Calculated properties

| Compound | Space group | Method | Volume of the conventional unit cell [Å³] | Number of atoms in the cell |
|---|---|---|---|---|
| RbFeCl4 | P21 | r²SCAN+U+rVV10 | 344.6 | 12 |